Calculated properties

* La6InGa2 (P-62m): PET-OMat-S (machine-learned potential) volume of the unit cell (Z = 1) 283.8 Å³, volume per atom 31.53 Å³
* GaB2NAs2 (P3m1): DFT-r2SCAN volume of the unit cell (6 atoms) 78.78 Å³
* monoclinic Bi3SbTe6 (Pm, No. 6): GFN1-xTB (tight binding) unit cell volume (Z = 1) 302.9 Å³
* zinc-blende InP (F-43m): PBE+D3 unit cell volume (8 atoms) 210.9 Å³
* monoclinic TiSi2O6 (C2, No. 5): DFT-PBE cell volume 276.9 Å³, number of atoms in the cell 18
* hexagonal Hf2Co3Ga (P63/mmc, No. 194): DFT-r2SCAN volume of the conventional unit cell 171.4 Å³, number of atoms in the cell 12
* orthorhombic Al2RuO5 (Pnnm, No. 58): DFT-r2SCAN unit cell volume 372.8 Å³, number of formula units Z 4
* orthorhombic SrTm2S4 (Pnma, No. 62): DFT-r2SCAN unit cell volume (28 atoms) 665.6 Å³, volume per atom 23.77 Å³